DFT (r2SCAN) predicts that the sodium silver scandium sulfide NaAg3Sc4S8 in R3m, #160 has an electron-phonon coupling strength calculated with r2SCAN at a hole concentration of 0.05 per atom of 0.63, a logarithmic average phonon frequency ω_log at 0.05 holes per atom in r2SCAN of 5.3 meV, a T_c (anisotropic, r2SCAN, 0.05 holes/atom) of 1.4 K and a r2SCAN superconducting transition temperature at a doping of 0.05 holes per atom of 1.3 K.